Calculated properties

Zn2LaPtGa [I4mm] was studied in DFT-PBEsol, where its cell volume V equals 190.8 Å³ and its number of atoms in the cell equals 10.
Within rev-vdW-DF2, monoclinic TaSn2S3Te2Se [Cm, No. 8] is found to have a conventional cell volume (18 atoms) of 473.2 Å³.
tetragonal CaTiO3 [I4/mcm, No. 140] was studied in DFT-HSE06, where its unit-cell volume (Z = 4) equals 222.9 Å³.
Within DFT-HSE06, BaLaCuO4 [I4mm] (remark: doubtful: it relaxed to a cell whose proportions differ from the given one's by over 8%) is found to have a cell volume V of 197.2 Å³, a number of formula units Z of 2 and a volume per atom of 14.09 Å³.
Within DFT-PBE, tetragonal LuPb2AsO6 [P4/mmm, No. 123] is found to have a cell volume V (Z = 1) of 140.1 Å³.
chalcopyrite CdSiAs2 was studied in SCAN+rVV10, where its conventional cell volume equals 378.1 Å³ and its number of formula units Z equals 4.
trigonal PdPtAgH [P3m1, No. 156] was studied in r2SCAN+rVV10, where its unit cell volume (4 atoms) equals 49.32 Å³ and its volume per atom equals 12.33 Å³.
rhombohedral Ti3W4 [R-3m, No. 166] was studied in DFT-r2SCAN, where its unit-cell volume (hexagonal axes) equals 336.6 Å³ and its number of atoms in the cell equals 21.